La2Mg4CoRh (Amm2) / r2SCAN / magnetic moment per formula unit: 1.43 μB
monoclinic Li2Zn2(CO3)3 (C2) / r2SCAN / total spin moment: 0.00 μB per formula unit